Simulation summary

* As4SOSe4 (Cm): r²SCAN+D3(BJ) mean distance from S to its 3 nearest neighbours 2.452 Å, mean distance from O to its 3 nearest neighbours 2.132 Å